{"formula": "monoclinic gallium(III) selenide", "xc": "r²SCAN", "centre of the most intense infrared absorption band [cm-1]": 214, "intensity of the strongest infrared line [km/mol]": 223, "total infrared intensity [km/mol]": 1018, "maximum polar LO phonon wavenumber [cm-1]": 298}
{"formula": "cobalt pyrovanadate (Co2V2O7)", "sg": "C2/m, no. 12", "xc": "r²SCAN+U and HSE06", "centre of the most intense infrared absorption band [cm-1]": 756, "intensity of the strongest infrared line [km/mol]": 3522, "total infrared intensity [km/mol]": 15698, "maximum polar LO phonon wavenumber [cm-1]": 1025}
{"formula": "Li2U3O7(PO4)2", "sg": "I4_1/amd, no. 141", "xc": "r²SCAN", "centre of the most intense infrared absorption band [cm-1]": 971, "intensity of the strongest infrared line [km/mol]": 3430, "total infrared intensity [km/mol]": 17908, "maximum polar LO phonon wavenumber [cm-1]": 1089}
{"formula": "Bi3O3(AsO4)", "sg": "R3m", "xc": "r²SCAN", "centre of the most intense infrared absorption band [cm-1]": 598, "intensity of the strongest infrared line [km/mol]": 2507, "total infrared intensity [km/mol]": 10463, "maximum polar LO phonon wavenumber [cm-1]": 791}
{"formula": "AgCrP2S6", "sg": "P2/c", "xc": "r²SCAN+rVV10 and PBEsol+U", "centre of the most intense infrared absorption band [cm-1]": 641, "intensity of the strongest infrared line [km/mol]": 819, "total infrared intensity [km/mol]": 2644, "maximum polar LO phonon wavenumber [cm-1]": 658}
{"formula": "Nd3Si2S8Br", "sg": "C2/c, no. 15", "xc": "r²SCAN", "centre of the most intense infrared absorption band [cm-1]": 550, "intensity of the strongest infrared line [km/mol]": 765, "total infrared intensity [km/mol]": 5763, "maximum polar LO phonon wavenumber [cm-1]": 579}
{"formula": "Cs2PdH4", "sg": "P4_2/mnm, no. 136", "xc": "r²SCAN+rVV10 and r²SCAN", "centre of the most intense infrared absorption band [cm-1]": 1505, "intensity of the strongest infrared line [km/mol]": 1729, "total infrared intensity [km/mol]": 3938, "maximum polar LO phonon wavenumber [cm-1]": 1564}
{"formula": "AgPdF6", "sg": "Cc, no. 9", "xc": "r²SCAN and HSE06", "centre of the most intense infrared absorption band [cm-1]": 554, "intensity of the strongest infrared line [km/mol]": 463, "total infrared intensity [km/mol]": 2200, "maximum polar LO phonon wavenumber [cm-1]": 644}